## HfAgBa2AsO3 (P4/nmm), elements: metals
DFT-r2SCAN results
minimum site-exchange energy of two unlike atoms: 2.50 eV

## Rh3Mn4Te4 (I-42m)
DFT-r2SCAN results
remark: another defect is cheaper
minimum site-exchange energy of two unlike atoms: 1.81 eV